Task: estimate the GGA-PBEsol result for TaHfSe in P4/nmm.
Answer: coherence length ξ of the defect-free superconductor 489 nm, electron–phonon coupling constant times mean square phonon energy 115 meV², London penetration depth λL in the clean limit 63 nm and ωln 13.6 meV

Task: estimate the GGA-PBEsol result for RuTa2H in I4/mcm.
Answer: coherence length ξ of the defect-free superconductor 19 nm, electron–phonon coupling constant times mean square phonon energy 651 meV², Fermi-surface variation of the superconducting energy gap Δ 43 %, London penetration depth λL in the clean limit 75 nm and ωln 13.7 meV